First-principles data

Cr2LaSi2C (P4/mmm)
functional: SevenNet-0 (machine-learned potential)
lowest q = 0 optical phonon frequency ν_opt (minus sign if imaginary): 100.1 cm-1

CaH4O2Br2 (C2/m)
functional: r²SCAN
static k value: 4